hexagonal GaInS3 (#169), -1% biaxial strain in the (0001) plane
functional: DFT (PBEsol)
volume: 23.0 Å^3/atom

cubic Fe5GeO8 (#216)
functional: hybrid DFT (HSE06)
calculated minimum direct band gap: 0.89 eV